crystal	space group	case	functional	remark	result
ScOI	#12	-	HSE06+D3	-	volume per atom 23 Å³/atom
R32 nickel subsulfide (10-11)/I-4 Zr3Te(100)	-	-	r2SCAN+rVV10	-	interface separation energy 2.86 J/m^2; d_min (film–substrate) 2.49 Å; junction contact potential 1.46 eV
BaAgScSe3	Cmcm	-	r2SCAN+rVV10 shifted to the HSE06 gap	-	long-wavelength refractive index 2.69; clamped-ion dielectric permittivity ε(∞) 7.23; refractive index n (λ = 589 nm) 3.00; birefringence in the long-wavelength limit 0.112; double refraction for 589 nm light 0.192; lowest photon energy with direct absorption coefficient α_dir ≥ 1 μm⁻¹ 2.01 eV
Zr2Ti6CrMn6Fe9	#166	(11-20) facet	r²SCAN	-	E_surf 2.3 J/m^2
LiInNpCl6	P-31c	-	r2SCAN+U	-	average Li Bader charge 0.92 e; average In Bader charge 0.87 e; average Np Bader charge 2.36 e; average Cl Bader charge -0.69 e
GaAl2As2Sb	#119	+1.5% uniaxial strain parallel to [100]	DD-r2SCANH	-	computed Eg (direct) 1.659 eV
ScPdAgZn	#216	-	r²SCAN	-	450 nm reflectance 34 %; 550 nm reflectance 33 %; 633 nm reflectance 67 %; 650 nm reflectance 73 %
TmScO2Te	#11	-	r²SCAN	-	EFG tensor eigenvalue Vzz for Sc 3.74 ×10²¹ V/m²; EFG asymmetry parameter η at the Sc site 0.75; magnitude of CQ(Sc) 19.9 MHz; highest zero-field quadrupole resonance frequency of the Sc nuclei 4.01 MHz; EFG tensor eigenvalue Vzz for Te -4.72 ×10²¹ V/m²; EFG asymmetry parameter η at the Te site 0.45
V2MnAl	#71	-	r²SCAN	-	electronic DOS at the Fermi energy 0.85 per eV per atom
LiGeF5	C2/c	-	r²SCAN	-	ΔE_hull 0.0 meV per atom; E_coh per atom 4.23 eV per atom; crystal density 3.39 g/cm³
Ca2CuF8	#12	(010)-plane biaxial strain: +3%	r²SCAN	-	total magnetic moment per atom 0.1 μB per atom
MgTi3N	#63	-	r²SCAN	-	interband ε2 at 0.5 eV 45; interband ε2 at 0.75 eV 29; interband ε2 at 1 eV 28; interband ε2 at 1.25 eV 29; interband ε2 at 1.5 eV 26; interband ε2 at 2 eV 20
Ba2Ag3Ga	Imm2	-	r²SCAN	-	product of resistivity and electron mean free path along the least favourable axis 38.1 ×10⁻¹⁶ Ω m²; transport spin polarization -22 %
CsCrP2O7	#14	-	r2SCAN+U and HSE06	-	clamped-ion dielectric permittivity ε(∞) 2.85; ionic dielectric constant ε_ion 3.56; n 1.69; birefringence Δn 0.017; sub-gap reflectivity R 0.066; αel 14.0 Å³ per formula unit
MgRuIn2	#63	-	r²SCAN	-	Ru-4d N(EF) per eV per Ru atom 0.35; In-5s N(EF) per eV per In atom 0.022; In-5p N(EF) per eV per In atom 0.26
GaB	P-3	-	r²SCAN	-	volume per atom 12 Å³/atom
anti-K2NiF4-type K4OBr2	-	-	r2SCAN+rVV10	-	frequency of the highest phonon mode 354 1/cm; frequency of the highest longitudinal optical (LO) mode at the Γ point 350 1/cm; ⟨ωph⟩ 123 1/cm; Debye temperature θD from the average phonon frequency 236 K; widest gap in the phonon density of states 46 1/cm; vibrational energy at 0 K 22.9 meV per atom
Mg5PdIn	#123	-	r2SCAN-L	-	volume per atom 21 Å³/atom
Li2ZnSn	#225	-	r2SCAN + spin-orbit coupling	The undoped crystal's own electrons and holes change the coefficient by 10 μV/K or more up to 10²¹ per cm³ at 300 K, up to 10²¹ at 600 K and up to 10²¹ at 900 K, and the second set's often at heavier doping and lower temperature too. Those values hang on the overlap, and on giving electrons and holes the same relaxation time. r2SCAN can close a real gap. HSE06 gives these bands no gap	undoped Seebeck coefficient at 300 K in the density-of-states scattering model -2 uV/K; undoped Seebeck coefficient at 600 K in the density-of-states scattering model 1 uV/K; undoped Seebeck coefficient at 900 K in the density-of-states scattering model 4 uV/K
Pt3SeS5	#8	-	PET-OMat-S+D3(BJ) (machine-learned potential)	doubtful: it relaxed to a cell whose proportions differ from the given one's by over 8%	enthalpy of formation -0.5 eV per atom
AgCS3	#167	-	GGA-PBEsol	-	density of electronic states g(E) within roughly 0.2 eV on either side of the Fermi level 0.404 states/eV per atom
Al2NP	#115	germanium substituting for nitrogen (GeN), 1 of 8 replaced	LDA	doubtful: it includes the strain energy of another functional's geometry	substitution energy E_sub 3.1 eV
cinnabar-type HgTe	-	-	r²SCAN	-	lattice constant a 4.685 Å; cell parameter along the c axis 10.41 Å
Ba2MgBi2	Cmc21	V on Mg's site	r2SCAN+rVV10 with HSE06 band edges	-	ZPL energy for electron capture by the +1 charge state 0.77 eV; Franck–Condon shift for electron capture at charge +1 0.22 eV; mean energy of the phonons coupled to electron capture by a center of charge +1 13 meV; lower bound on the Huang–Rhys factor S for electron capture in charge state +1 16.4; classical electron capture barrier ΔEb (initial charge +1) 0.35 eV; photoluminescence peak energy for radiative recombination of a conduction-band electron with the defect in charge state +1 0.55 eV
La2PdZnAs2O2	#115	(110) biaxial strain, ε∥ = +2.4%, ε⊥ = 0	MACE-MPA-0 (machine-learned potential)	-	lowest zone-center optical phonon frequency (negative if imaginary) 34.87 1/cm
CrUO4	#60	-	r2SCAN+U	-	bulk modulus K 194 GPa
bixbyite In2O3	#206	tungsten-carbon pair (WIn–CO)	HSE	C_O–W_In(+7) has rearranged away from the named sites; the host may rearrange around C_O–W_In(+7); C_O–W_In(+7) may not be converged; a level of C_O–W_In may be missing	net spin moment at charge +7 0 μ_B
ScTa4C5	#166	-	r²SCAN	-	G 217 GPa; Young modulus 523 GPa; Poisson's ratio (μ) 0.21; crystal density 12.1 g/cm³; bulk modulus 298 GPa; A^U 0.10
Li2MgCrRe2B6P12	Cmc21	(110) surface, no spin	r²SCAN	-	E_surf 1.9 J/m^2
LiErS2	#166	-	r2SCAN+rVV10	4f moments left out	total magnetic moment per atom 0.0 μB per atom
MgCdZn2Te4	#121	-	the study of doping limits (r2SCAN, against HSE06's band edges)	-	n-type doping limit below the CBM 0.10 eV; p-type doping limit above the VBM -0.18 eV
Pu3Pb	#99	-	HSE	-	total magnetic moment per atom 0.0 μB per atom